Computed values

- ferroelectric orthorhombic zirconium dioxide, H_O center, site 4a at 0.13 0.43 0.36: HSE (remark: further charges may be stable) transition level (+1/-1) above Ev 4.91 eV, transition level (+1/-1) below Ec 0.60 eV
- K3Ca2F7 (I4/mmm): optB88-vdW calculated energy gap 6.04 eV
- Co3RuB5 (I4_1/amd): r²SCAN formation energy per atom -0.14 eV per atom
- ScAuSi (P6_3mc): r²SCAN solar-weighted absorptance of an optically thick sample 49 %, light transmittance τv of a 10 nm layer 16 %, width of the hyperbolic region 0.00 eV, mean imaginary dielectric constant ε₂ due to interband transitions at wavelengths of 800 to 2500 nm 15
- Ta3Nb3Pt2 (R32), (10-10) surface, 6.3 Å film: HSE density of states within about 0.2 eV of the Fermi energy 0.708 states/eV per atom
- TaMoSi (P-62m): GGA-PBEsol compression modulus 245 GPa
- magnesium zirconate (R-3): first-order quasi-harmonic phonons in HSE06 (with r²SCAN's k-mesh correction) αL (directional avg., 300 K, HSE06) 8.6 ppm/°C, HSE06 mean CLTE, 300 K to 1000 K 10.2 ppm/°C, Grüneisen γ (300 K, HSE06) 1.40, (∂P/∂T)_V at 300 K (HSE06) 3.83 MPa/K, fraction of the positive expansion contribution compensated by NTE modes (mode Grüneisen parameter γi < 0) at 300 K, calculated with HSE06 0.00 %, αa(300 K) from HSE06 7.4 ppm/°C
- tetragonal Bi2O2Te(112) grown on hexagonal WSe2(0001): r²SCAN+rVV10 interfacial work of separation 0.378 J m-2, minimum atom–atom distance between film and substrate 3.40 angstrom, dipole potential step across the interface -0.0176 eV